{"compound": "K4HgSb2", "space_group": "R-3m", "method": "HSE06 hybrid DFT", "cell volume V (hexagonal axes, 21 atoms) [Å³]": 948.4}
{"compound": "RaThBr6", "space_group": "Pc", "method": "r2SCAN+rVV10", "cell volume V [Å³]": 633.3, "number of formula units Z": 2, "volume per atom [Å³]": 39.58}
{"compound": "stannite-type Ag2ZnGeSe4", "method": "r2SCAN meta-GGA", "cell volume V [Å³]": 397.2, "number of atoms in the cell": 16}
{"compound": "Bi2MgSnO6", "space_group": "R3", "method": "r2SCAN meta-GGA", "cell volume V (hexagonal axes) [Å³]": 400.5, "number of formula units Z": 3}
{"compound": "Mn2Fe3", "space_group": "C2/m", "method": "MACE-MPA-0 (machine-learned potential)", "cell volume V (10 atoms) [Å³]": 110.3}
{"compound": "PS2", "space_group": "C2", "method": "rVV10", "cell volume V (24 atoms) [Å³]": 559.2, "volume per atom [Å³]": 23.30}
{"compound": "BeAl4B2O10", "space_group": "P-1", "method": "r2SCAN meta-GGA", "cell volume V [Å³]": 529.0, "number of formula units Z": 4}
{"compound": "Nb3Rh", "space_group": "Pm-3n", "method": "GGA-PBEsol", "cell volume V [Å³]": 132.9, "number of formula units Z": 2}